First-principles data

1. rhombohedral Sb₂Te₃: PBE+D3(BJ) cell volume V (hexagonal axes) 471.8 Å³, number of formula units Z 3